At the r²SCAN level, TaAu3 (#129) shows a cell volume V (8 atoms) of 140.6 Å³ and a volume per atom of 17.57 Å³.
At the r²SCAN level, MnNi2Pt9 (#164) (remark: doubtful) shows a cell volume V of 174.7 Å³, a number of formula units Z of 1 and a volume per atom of 14.56 Å³.
At the r²SCAN level, Rb12Zr6AsF33 (#1) shows a cell volume (Z = 1) of 961.5 Å³ and a volume per atom of 18.49 Å³.
According to r2SCAN+rVV10, C5H3Cl2HgI2N (#15) has a unit-cell volume of 2134 Å³ and a number of formula units Z of 8.
At the optB86b-vdW level, KV2O4(IO3)3 (#46) shows a cell volume V (Z = 4) of 1114 Å³.
At the vdW-DF2 level, HgPb2I2Cl2 (#8) shows a cell volume V of 585.9 Å³, a number of atoms in the cell of 14 and a volume per atom of 41.85 Å³.
At the r²SCAN level, ZrTi4Co (#123) shows a unit-cell volume (6 atoms) of 101.1 Å³.
At the GGA-PBEsol level, PdAgN2 (#194) shows a cell volume (8 atoms) of 98.47 Å³ and a volume per atom of 12.31 Å³.
According to HSE06+D3(BJ), HgSe (mercury selenide) (#62) has a unit cell volume (Z = 4) of 211.5 Å³ and a volume per atom of 26.44 Å³.
At the PW91 level, In2GaPSb2 (#156) shows a unit cell volume (Z = 1) of 188.1 Å³.
According to MACE-MPA-0 (machine-learned potential), Ba4TeI4 (#12) has a volume of the unit cell (Z = 2) of 878.5 Å³.
At the r²SCAN level, Mo2CoNiPt3 (#12) shows a unit cell volume (Z = 20) of 1956 Å³.